Simulation summary

At the r2SCAN meta-GGA level, MnFeRh₂ [Fm-3m, no. 225] shows a magnetic moment of 9.09 μB per formula unit.
At the DFT (PBEsol) level, BaNdMn2O5 [P4/mmm] (remark: other calculations of this phase find no net moment) shows a magnetic moment of 10.75 μB per formula unit.